Computed values

Task: estimate the PBEsol+DMFT at 600 K, paramagnetic result for barium niobium oxide (Ba2NbO4) (I4/mmm).
Answer: DMFT mass renormalization 1.47, coefficient of the T-linear electronic heat capacity per formula unit in DMFT 13.5 mJ/(mol K²), instantaneous local moment from dynamical mean-field theory 1.485 μ_B, long-time local moment from DMFT 0.40 μ_B and paramagnetic DMFT band gap 0.0 eV